{"compound": "BaClBr", "space_group": "Pnma", "method": "PET-OMAD-S (machine-learned potential)", "unit cell volume [Å³]": 388.9, "number of atoms in the cell": 12}
{"compound": "SbPO4", "space_group": "P21/m", "method": "r2SCAN", "unit cell volume [Å³]": 167.8, "number of formula units Z": 2}
{"compound": "ZrSiP", "space_group": "P4/nmm", "method": "r2SCAN", "unit cell volume [Å³]": 103.2, "number of formula units Z": 2}
{"compound": "GdCu2I5", "space_group": "I4/m", "method": "r2SCAN+rVV10", "unit cell volume [Å³]": 541.0, "number of atoms in the cell": 16}
{"compound": "ordered BaLaSb0.25As0.75", "space_group": "Amm2", "method": "PBEsol", "remark": "doubtful: it relaxed to a cell whose proportions differ from the given one's by over 8%", "unit cell volume [Å³]": 792.0, "number of atoms in the cell": 24}
{"compound": "chalcopyrite CdSnAs2", "space_group": "I-42d", "method": "PBE+D3(BJ)", "unit cell volume [Å³]": 458.0, "number of atoms in the cell": 16}
{"compound": "ordered CdS0.2Se0.2Te0.6", "space_group": "R3m", "method": "rev-vdW-DF2", "unit cell volume (hexagonal axes) [Å³]": 980.2, "number of atoms in the cell": 30}
{"compound": "Fe3Pt2Ni", "space_group": "P4/mmm", "method": "PET-OMat-S (machine-learned potential)", "unit cell volume (6 atoms) [Å³]": 78.69}
{"compound": "C10H16N6O4S", "space_group": "P-1", "method": "r2SCAN+rVV10", "unit cell volume (74 atoms) [Å³]": 654.2}
{"compound": "Co5PdHfGe4", "space_group": "Amm2", "method": "HSE06", "unit cell volume [Å³]": 286.3, "number of atoms in the cell": 22}
{"compound": "orthorhombic SiSe2", "space_group": "Ibam", "method": "r2SCAN-L", "unit cell volume [Å³]": 361.9, "number of formula units Z": 4}
{"compound": "BaAgSi", "space_group": "P213", "method": "r2SCAN", "unit cell volume (Z = 4) [Å³]": 329.2, "volume per atom [Å³]": 27.43}
{"compound": "VHI", "space_group": "P63/mmc", "method": "PBE", "unit cell volume (6 atoms) [Å³]": 142.5}
{"compound": "NbOI2", "space_group": "C2", "method": "PBE+D3(BJ)", "unit cell volume (16 atoms) [Å³]": 426.9}
{"compound": "InLiSe", "space_group": "P4/mmm", "method": "SevenNet-l3i5 (machine-learned potential)", "unit cell volume (Z = 1) [Å³]": 78.88}
{"compound": "TiZrSnS6", "space_group": "R3", "method": "r2SCAN+rVV10", "unit cell volume (hexagonal axes) [Å³]": 591.6, "number of formula units Z": 3, "volume per atom [Å³]": 21.91}
{"compound": "Mn9O8Cl2", "space_group": "C2/m", "method": "r2SCAN+U", "unit cell volume (Z = 2) [Å³]": 481.5}
{"compound": "Zr2GeAs3", "space_group": "P-4m2", "method": "r2SCAN", "unit cell volume (Z = 1) [Å³]": 114.3}
{"compound": "Pd7Al", "space_group": "Fm-3m", "method": "vdW-DF3-opt1", "unit cell volume (Z = 4) [Å³]": 468.2}
{"compound": "La2SbAs", "space_group": "P4/mmm", "method": "LDA", "unit cell volume [Å³]": 121.7, "number of formula units Z": 1}
{"compound": "Ti3NbPd2", "space_group": "P4/mmm", "method": "r2SCAN", "unit cell volume (6 atoms) [Å³]": 96.84}
{"compound": "Sr2TiRuO6", "space_group": "I4/m", "method": "r2SCAN", "unit cell volume [Å³]": 239.8, "number of formula units Z": 2}
{"compound": "Li2In2BiSb", "space_group": "P4/nmm", "method": "r2SCAN+rVV10", "unit cell volume [Å³]": 332.6, "number of atoms in the cell": 12}
{"compound": "ordered MoS0.5Te1.5", "space_group": "C2/m", "method": "rVV10", "unit cell volume [Å³]": 594.0, "number of atoms in the cell": 24}